{"compound": "orthorhombic Zr3Rh2Pd", "space_group": "Cmmm", "method": "r2SCAN", "400–700 nm absorption cross section per volume of a sphere in water in the small-particle limit [μm²/μm³]": 21, "700–1350 nm absorption cross section per volume of a sphere in water in the small-particle limit [μm²/μm³]": 5.1}
{"compound": "tetragonal Pd6CuIn", "space_group": "P4/mmm", "method": "r2SCAN", "400–700 nm absorption cross section per volume of a sphere in water in the small-particle limit [μm²/μm³]": 20, "700–1350 nm absorption cross section per volume of a sphere in water in the small-particle limit [μm²/μm³]": 4.6}
{"compound": "alpha-LiBi", "method": "r2SCAN", "400–700 nm absorption cross section per volume of a sphere in water in the small-particle limit [μm²/μm³]": 20, "700–1350 nm absorption cross section per volume of a sphere in water in the small-particle limit [μm²/μm³]": 6.2}
{"compound": "cubic MgZrRh2", "space_group": "Fm-3m", "method": "r2SCAN", "400–700 nm absorption cross section per volume of a sphere in water in the small-particle limit [μm²/μm³]": 17, "700–1350 nm absorption cross section per volume of a sphere in water in the small-particle limit [μm²/μm³]": 5.2}
{"compound": "tetragonal MgPt4", "space_group": "I4/m", "method": "r2SCAN", "400–700 nm absorption cross section per volume of a sphere in water in the small-particle limit [μm²/μm³]": 11, "700–1350 nm absorption cross section per volume of a sphere in water in the small-particle limit [μm²/μm³]": 3.3}
{"compound": "tetragonal CaAg4In4", "space_group": "I4/m", "method": "r2SCAN", "400–700 nm absorption cross section per volume of a sphere in water in the small-particle limit [μm²/μm³]": 10, "700–1350 nm absorption cross section per volume of a sphere in water in the small-particle limit [μm²/μm³]": 3.0}
{"compound": "monoclinic Ba2ZnSn2", "space_group": "C2/m", "method": "r2SCAN", "400–700 nm absorption cross section per volume of a sphere in water in the small-particle limit [μm²/μm³]": 15, "700–1350 nm absorption cross section per volume of a sphere in water in the small-particle limit [μm²/μm³]": 5.2}
{"compound": "rhombohedral Y2Ni6SiB", "space_group": "R-3m", "method": "r2SCAN", "400–700 nm absorption cross section per volume of a sphere in water in the small-particle limit [μm²/μm³]": 22, "700–1350 nm absorption cross section per volume of a sphere in water in the small-particle limit [μm²/μm³]": 4.4}
{"compound": "tetragonal Y2MgZn4Al3", "space_group": "P-4m2", "method": "r2SCAN", "400–700 nm absorption cross section per volume of a sphere in water in the small-particle limit [μm²/μm³]": 14, "700–1350 nm absorption cross section per volume of a sphere in water in the small-particle limit [μm²/μm³]": 5.9}
{"compound": "rhombohedral VMnCo4Si2", "space_group": "R-3m", "method": "r2SCAN", "400–700 nm absorption cross section per volume of a sphere in water in the small-particle limit [μm²/μm³]": 6.5, "700–1350 nm absorption cross section per volume of a sphere in water in the small-particle limit [μm²/μm³]": 3.5}
{"compound": "orthorhombic BaAg2O3", "space_group": "Pmmn", "method": "r2SCAN", "400–700 nm absorption cross section per volume of a sphere in water in the small-particle limit [μm²/μm³]": 31, "700–1350 nm absorption cross section per volume of a sphere in water in the small-particle limit [μm²/μm³]": 3.0}
{"compound": "SrCa2Cu2Si2", "space_group": "R-3m", "method": "r2SCAN", "400–700 nm absorption cross section per volume of a sphere in water in the small-particle limit [μm²/μm³]": 20, "700–1350 nm absorption cross section per volume of a sphere in water in the small-particle limit [μm²/μm³]": 5.3}
{"compound": "tetragonal Rb3Ag2F6", "space_group": "I4/mmm", "method": "r2SCAN", "400–700 nm absorption cross section per volume of a sphere in water in the small-particle limit [μm²/μm³]": 2.5, "700–1350 nm absorption cross section per volume of a sphere in water in the small-particle limit [μm²/μm³]": 21}
{"compound": "Fe3Co4Pt", "space_group": "P4/mmm", "method": "r2SCAN", "400–700 nm absorption cross section per volume of a sphere in water in the small-particle limit [μm²/μm³]": 13, "700–1350 nm absorption cross section per volume of a sphere in water in the small-particle limit [μm²/μm³]": 4.6}
{"compound": "cubic Fe3Ge", "space_group": "Pm-3n", "method": "r2SCAN", "400–700 nm absorption cross section per volume of a sphere in water in the small-particle limit [μm²/μm³]": 14, "700–1350 nm absorption cross section per volume of a sphere in water in the small-particle limit [μm²/μm³]": 4.4}
{"compound": "orthorhombic LaPd5", "space_group": "Cmmm", "method": "r2SCAN", "400–700 nm absorption cross section per volume of a sphere in water in the small-particle limit [μm²/μm³]": 15, "700–1350 nm absorption cross section per volume of a sphere in water in the small-particle limit [μm²/μm³]": 5.1}